{"compound": "CrFe5Ni", "space_group": "R3m", "method": "MEAM (force field)", "unit cell volume (hexagonal axes, Z = 3) [Å³]": 246.2}
{"compound": "rock-salt HfC", "method": "DFT (PBEsol)", "unit-cell volume [Å³]": 97.65, "number of atoms in the cell": 8, "volume per atom [Å³]": 12.21}